Calculations on Ga2S3 (R-3) with r²SCAN+D3(BJ)-ATM+SOC yield a calculated smallest direct gap of 1.233 eV. In the lab, Ga2S3 (Cc) shows a band gap of 3.4 eV.
With r²SCAN shifted to the HSE06 gap, we obtain for Cr5InSe8 (Cm) a calculated onset above band gap of 0.26 eV, an onset of direct absorption at 10 per μm of 1.39 eV, a direct absorption at 589 nm of 30 per μm and an efficiency of an ideal solar cell 0.5 μm thick by direct absorption of 23.9 %.
With r²SCAN with spin–orbit coupling, we obtain for electrons in MgHgSe2 (Pmn21) a Seebeck coefficient at 300 K (doping 1e+18 per cm³) of -234 μV/K, a Seebeck coefficient at 300 K (doping 1e+19 per cm³) of -84 μV/K and a Seebeck coefficient at 300 K (doping 1e+20 per cm³) of -24 μV/K.
With r²SCAN+rVV10, we obtain for Im-3m V(100)/I41md NbAs(001) a shortest distance across of 2.47 Å.
Calculations on Ag as a dilute alloying solute in CsCl-type AlRu with r²SCAN (remark: it replaces Ru) yield a heat of solution at saturation of 0.19 eV and a change of volume of 3.5 Å³ per solute atom.
With HSE06, we obtain for Ag2ZnSnS4 (I-42m) a calculated least direct gap of 1.35 eV.
With PET-MAD-S 1.6 (machine-learned potential), we obtain for AsBiLu4Sb2 (R-3m) (1/1 superlattice) a bulk modulus of 66 GPa.
With r²SCAN, we obtain for CaY2Se3 (Immm) a wavelength (dip in reflectance) of 490 nm and a reflectance (dip in reflectance) of 6 %.
Calculations on α-Cl3Gd2N (evaluated at temperature T = 300 K) with r²SCAN yield a lattice thermal conductivity within one 100 nm grain (a) of 0.92 W/(m K), a lattice thermal conductivity within one 100 nm grain (b) of 1.2 W/(m K) and a lattice thermal conductivity within one 100 nm grain (c) of 2.6 W/(m K).
Calculations on Br6H8N2Te (Fm-3m) with r²SCAN+rVV10 yield a mean Bader basin volume (N) of 16.5 Å³, a mean Bader basin volume (H) of 3.3 Å³, a mean Bader basin volume (Te) of 19.1 Å³ and a mean Bader basin volume (Br) of 37.0 Å³.
Calculations on C3SSe4Y8 (R-3m) with r²SCAN yield an absorption of a small sphere in water (400 to 700 nm) of 13 μm²/μm³ and an absorption of a small sphere in water (700 to 1350 nm) of 11 μm²/μm³.
Calculations on substitutional Ga on the Al site in Al4RhSi2Sr (P4/mmm) (sublattice concentration 1/16) with optB88-vdW yield a density of states within about 0.4 eV of the Fermi level of 0.248 states/eV per atom.
With anisotropic Eliashberg theory in r²SCAN, we obtain for N5Sc2YZr2 (C2/m) (spin-orbit: if heavy) a superconducting temperature by anisotropic Eliashberg theory in r2SCAN, with any correction for spin-orbit coupling of 0.7 K.
With GW (G₀W₀@r²SCAN), we obtain for B3NO6Si2 (R32) a calculated band gap of 8.22 eV.
Calculations on a neutral O vacancy in O24P6SSr10 (P-3) (6g position, fractional coordinates 0.1, 0.38, 0.07, O-rich chemical potential) with r²SCAN yield a unrelaxed formation energy of 5.48 eV and a change of net moment of 0.0 μB.
With r²SCAN+rVV10 with HSE06 band edges, we obtain for Fm-3m K2Se(111)/P-3m1 BaMg2Sb2(0001) a valence offset (film less substrate) of -2.16 eV and a conduction offset (film less substrate) of -0.37 eV.
With r²SCAN+U, we obtain for CoO6Sr2Ti (Fm-3m) a nearest neighbours (Co–O) of 1.88 Å, a nearest neighbours (Ti–O) of 1.95 Å and a nearest neighbours (Sr–O) of 2.71 Å.
Calculations on monolayer GeSe on Ru(11-20) with r²SCAN+rVV10 with HSE06 band edges (remark: the sheet didn't stay whole; this method failed a lab check: a barrier's change between two contacts, against spectra) yield an electron barrier of 0.873 eV and a hole barrier of 0.997 eV.
Calculations on C5H10N2O (Cc) with r²SCAN+rVV10 yield a field gradient Vzz (O) of -10.4 ×10²¹ V/m², a field gradient's asymmetry (O) of 0.94, a quadrupole coupling size (O) of 6.41 MHz and a highest NQR line (O) of 1.71 MHz.
With r²SCAN+U, we obtain for B2Cs2O6U (R-3m) a nearest neighbours (B–O) of 1.38 Å, a nearest neighbours (U–O) of 2.27 Å and a nearest neighbours (Cs–O) of 3.06 Å.
With HSE06, we obtain for Li5FeF8 (Cmmm) a calculated band gap of 5.15 eV.
With HSE12+SOC, we obtain for Ba2SnZn (Fm-3m) a lowest optical phonon at the zone centre (negative if imaginary) of 59.22 cm⁻¹.
Calculations on amorphous 44.9Al2O3·24.6B2O3·30.5SiO2 with r²SCAN with HSE06's shift (remark: a learned potential made the glass) yield a calculated Tauc gap of 6.490 eV and a refractive index at 633 nm of 1.574.
Calculations on Sc substituting for Zr (8-fold site) in Zr5Ge4 (P63/mcm) (1 in 20) with optB88-vdW yield a density of states within about 0.4 eV of the Fermi level of 0.582 states/eV per atom.
Calculations on Li2ZnSiTe4 (I-42m) with PBEsol (remark: doubtful) yield a hole mass (harmonic mean over directions) of 0.823 m_e.
Calculations on AlRu4Ti5 (P4/mmm) with PBEsol yield a lowest optical phonon at the zone centre (negative if imaginary) of 73.29 cm⁻¹.
Calculations on S3Sb8 (R-3m) with r²SCAN+rVV10 yield a states at the Fermi level per eV per atom of its element (Sb 5s) of 0.007, a states at the Fermi level per eV per atom of its element (Sb 5p) of 0.053 and a states at the Fermi level per eV per atom of its element (S 3p) of 0.021.
With HSE06, we obtain for Ga2AlInPAs3 (Pm) (1 + 1 superlattice) a density of 4.748 g/cm³, a mean distance to the nearest neighbour of 2.440 Å, a lattice constant a of 5.739 Å, a lattice constant b of 4.040 Å, a lattice constant c of 8.100 Å and a β of the conventional cell of 90.10 °.
Calculations on Ba2ThF8 (I4/mmm) with r²SCAN shifted to the HSE06 gap yield a refractive index at long wavelengths of 1.46, an electronic permittivity of 2.14, a refractive index at 589 nm of 1.47, a birefringence at long wavelengths of 0.000, a birefringence at 589 nm of 0.000 and a Abbe number of 87.
With r²SCAN+rVV10 with HSE06 band edges, we obtain for a TiN(001) coating on Nb2O5(111) an electron barrier of 0.40 eV.
With PBEsol, we obtain for BaFe12O19 (P63/mmc) a lattice constant a of 5.606 Å and a lattice constant c of 22.159 Å. When BaFe12O19 (P63/mmc) is measured, a = 5.876, c = 23.17 Å (magnetoplumbite (M-type), 298 K).
Calculations on O7SrTi3 (P21/m) with r²SCAN yield a shear modulus of 42 GPa and a Young's modulus of 108 GPa.